Computed values

Sr2Pd2Ag intermetallic (space group C2/c, monoclinic); DFT (LDA); unit cell volume: 449.7 Å³; number of atoms in the cell: 20
RhSn intermetallic (space group Pnma, orthorhombic); DFT-r2SCAN; unit cell volume: 149.9 Å³; number of formula units Z: 4; volume per atom: 18.74 Å³
indium bismuth sulfide InBiS2 (space group R-3m, rhombohedral); AM05; unit cell volume (hexagonal axes, 12 atoms): 304.1 Å³
indium gallium arsenide InGa6As7 (space group R3, rhombohedral); MACE-MPA-0+D3(BJ) (machine-learned potential); unit cell volume (hexagonal axes): 993.1 Å³; number of formula units Z: 3; volume per atom: 23.64 Å³
aluminum titanium oxide Al2TiO5 (space group Pnnm, orthorhombic); DFT-HSE06; unit cell volume (Z = 4): 373.4 Å³; volume per atom: 11.67 Å³
lithium copper sulfide Li3CuS2 (space group P-4m2, tetragonal); DFT-HSE06; unit cell volume (6 atoms): 88.56 Å³
silver vanadium selenide AgVSe2 (space group Pbcm, orthorhombic); DFT-r2SCAN; unit cell volume (16 atoms): 339.0 Å³
magnesium zinc telluride MgZnTe2 (space group P63mc, hexagonal); LDA+U; unit cell volume: 237.3 Å³; number of formula units Z: 2
barium bismuth oxide Ba5Bi3O11 (space group Amm2, orthorhombic); DFT-r2SCAN; unit cell volume: 701.9 Å³; number of atoms in the cell: 38
SnC5Si2 (space group Amm2, orthorhombic); DFT-PBEsol; unit cell volume: 203.4 Å³; number of atoms in the cell: 16
Ga5P2AsSb2 (space group I-4m2, tetragonal); PET-MAD-S 1.6 (machine-learned potential); unit cell volume: 480.3 Å³; number of atoms in the cell: 20; volume per atom: 24.02 Å³
wurtzite ZnSe (space group P63mc, hexagonal); PET-OMAD-S (machine-learned potential); unit cell volume: 89.50 Å³; number of formula units Z: 2
lanthanum zinc indium germanide LaZn2InGe (space group Imm2, orthorhombic); DFT-PBEsol; unit cell volume (Z = 2): 205.9 Å³
V2AlC MAX phase; DFT-r2SCAN; unit cell volume (8 atoms): 94.56 Å³; volume per atom: 11.82 Å³
Pt2AgGa intermetallic (space group P4/mmm, tetragonal); MACE-MPA-0 (machine-learned potential); unit cell volume (Z = 1): 63.14 Å³
FePtNi2 intermetallic (space group Pmmm, orthorhombic); DFT (LDA); unit cell volume: 46.40 Å³; number of formula units Z: 1; volume per atom: 11.60 Å³
Ag2AuGe2Si3P6 (space group Cm, monoclinic); DFT-r2SCAN; unit cell volume (Z = 4): 1060 Å³
beta-Li3PO4; DFT-PBE; unit cell volume (Z = 2): 158.8 Å³
indium gallium phosphide In3GaP4 (space group P-43m, cubic); DFT-PBEsol; unit cell volume: 191.8 Å³; number of atoms in the cell: 8; volume per atom: 23.98 Å³
V3Ir5 intermetallic (space group Amm2, orthorhombic); MS-PBEl; unit cell volume (16 atoms): 217.0 Å³; volume per atom: 13.56 Å³
cubic perovskite BaNpO3; DFT-PBEsol; unit cell volume: 83.23 Å³; number of atoms in the cell: 5
yttrium indium manganese oxide YInMn2O7 (space group Imma, orthorhombic); DFT-r2SCAN; unit cell volume: 472.4 Å³; number of formula units Z: 4
titanium telluride Ti2Te (space group P63/mmc, hexagonal); DFT-PBEsol; unit cell volume: 116.5 Å³; number of atoms in the cell: 6
nickel boride Ni2B (space group I4/mcm, tetragonal); HISS; unit cell volume: 100.5 Å³; number of formula units Z: 4
cesium indium chloride CsInCl3 (space group Fm-3m, cubic); DFT-r2SCAN; unit cell volume (40 atoms): 1330 Å³
BaSrI2Cl2 (space group R3m, rhombohedral); SevenNet-l3i5 (machine-learned potential); unit cell volume (hexagonal axes): 716.3 Å³; number of atoms in the cell: 18
KRbLiHgF6 (space group F-43m, cubic); DFT (LDA); unit cell volume (Z = 4): 552.2 Å³
cobalt palladium carbide CoPd5C2 (space group C2, monoclinic); DFT-PBEsol; unit cell volume: 195.2 Å³; number of formula units Z: 2
Ti2NbAu intermetallic (space group Fm-3m, cubic); DFT-PBEsol; unit cell volume: 258.2 Å³; number of atoms in the cell: 16
copper zinc oxide CuZnO2 (space group P3m1, trigonal); DFT-PBEsol; unit cell volume: 45.93 Å³; number of formula units Z: 1
silver rhenium fluoride AgReF6 (space group R-3, rhombohedral); DFT-r2SCAN; unit cell volume (hexagonal axes): 370.1 Å³; number of formula units Z: 3
HfZr3P4 (space group P3m1); DFT-r2SCAN; unit cell volume: 295.9 Å³; number of atoms in the cell: 16; volume per atom: 18.50 Å³